* K2HfO3 [Immm]: Slack's formula on r2SCAN+rVV10's elastic constants phonon thermal conductivity at T = 300 K (Slack model) 1.6 W/mK
* hexagonal delafossite CuScO2: Slack's formula on r2SCAN's elastic constants phonon thermal conductivity at T = 300 K (Slack model) 4.1 W/mK